Calculated properties

formula & symmetry & theory & bare Drude plasma energy [eV] & lowest unscreened intraband plasma energy over electric-field directions [eV] & first (lowest) plasmon energy [eV] & localized surface plasmon resonance quality factor −ε$_1$/ε$_2$ at 633 nm & percentage of solar radiation absorbed by an opaque slab [%] & T$_{vis}$ of a 10 nm film [%] \\
\hline
Au$_2$BaGa$_5$ & C2/m, monoclinic & r2SCAN meta-GGA & 4.71 & 4.28 & 12.71 & 0.30 & 33 & 16 \\
Ir$_3$La$_2$Sn$_4$Zn & P$\bar{4}$m2, tetragonal & r2SCAN meta-GGA & 3.83 & 2.08 & 14.31 & 0.09 & 44 & 34 \\